Simulation summary

RbCeCr2O8 in C2/m, no. 12 was studied in r²SCAN+U, where its hole eff. mass (b direction) equals 2.5 m₀.